formula & symmetry & functional & lowest ω$_{opt}$(Γ) (< 0 if imaginary) [cm-1] \\
\hline
Cs2Sr2SbAs & P4mm & PET-OMAD-S (machine-learned potential) & 22.14 \\